GGA-PBEsol run on copper rhodium telluride CuRh₂Te₄ [Fd-3m] finished: volume of the conventional unit cell (Z = 8) = 1303 Å³